[r²SCAN] In2NAs (P3m1): unit cell volume = 85.95 Å³, number of formula units Z = 1
[GGA-PBE] BaLaCuTe3 (Cmcm): unit cell volume (24 atoms) = 815.5 Å³
[r2SCAN+rVV10] calcite calcium carbonate: unit cell volume (hexagonal axes, Z = 6) = 363.0 Å³
[optB88-vdW] BaBi2O4 (R-3m): unit cell volume (hexagonal axes) = 450.3 Å³, number of formula units Z = 3
[PBE+D3(BJ)] Mo2Se7TeW2 (Pm): unit cell volume (12 atoms) = 243.8 Å³
[GGA-PBEsol] hexagonal close-packed elemental tantalum: unit cell volume (2 atoms) = 36.23 Å³
[r²SCAN] CaHf2N4Zn (Pm): unit cell volume = 99.28 Å³, number of atoms in the cell = 8
[r2SCAN+rVV10] Rb2S4Te (C2/m): unit cell volume = 403.2 Å³, number of atoms in the cell = 14
[r²SCAN] Cr2GeZn (P6_3/mmc): unit cell volume (Z = 2) = 125.3 Å³
[r²SCAN] In2KSn2 (I4/mmm): unit cell volume (Z = 2) = 318.0 Å³
[PET-OMat-S (machine-learned potential)] SnSi7 (Pmm2): unit cell volume = 176.0 Å³, number of formula units Z = 1
[GGA-PBEsol] EuGe2-type calcium disilicide: unit cell volume = 62.66 Å³, number of atoms in the cell = 3
[r²SCAN] Ni2Sn3 (P6_3/mmc): unit cell volume (10 atoms) = 187.1 Å³
[r2SCAN+rVV10] TaMo2CrO6 (R3) (remark: doubtful): unit cell volume (hexagonal axes) = 319.7 Å³, number of atoms in the cell = 30
[PET-OMat-S (machine-learned potential)] VCoGe (P63mc): unit cell volume (6 atoms) = 78.08 Å³
[r²SCAN] Al6LuY (P4/mmm): unit cell volume = 148.7 Å³, number of atoms in the cell = 8